First-principles data

Ta2RhCo in P4/mmm | LDA | ΔEf: -0.32 eV atom⁻¹